Computed values

r2SCAN run on GdLuO3 (Cm) finished: unit cell volume = 410.4 Å³, number of formula units Z = 6
HSE06+D3 run on Ca5Cd4O8(OH)F (P-3m1, No. 164) finished: volume of the conventional unit cell (40 atoms) = 502.8 Å³
r2SCAN+U run on tungstic oxide (I23, No. 197) finished: unit cell volume (32 atoms) = 427.5 Å³
r2SCAN run on CuMnFeS3 (Cm, No. 8) finished: volume of the unit cell (Z = 2) = 227.9 Å³, volume per atom = 18.99 Å³